First-principles data

When Al2Si2O7 (C2/c) is calculated with a learned potential, at 300 K with vibrations, on a structure that the potential relaxed and DFT didn't, the volume at 300 K with vibrations by a learned potential is 10.47 Å³ per atom.